- As3Ni4Zn (space group P-6m2): PBEsol volume of the conventional unit cell (8 atoms) 109.7 Å³, volume per atom 13.71 Å³
- CNaO3Rb (space group P6_3/mmc): r2SCAN cell volume 166.7 Å³, number of formula units Z 2, volume per atom 13.89 Å³
- C3Si20Sn (space group P3m1): PBE cell volume 438.7 Å³, number of formula units Z 1, volume per atom 18.28 Å³
- HfN4Zr2 (space group I-42d): PET-OMat-S (machine-learned potential) volume of the conventional unit cell (28 atoms) 443.0 Å³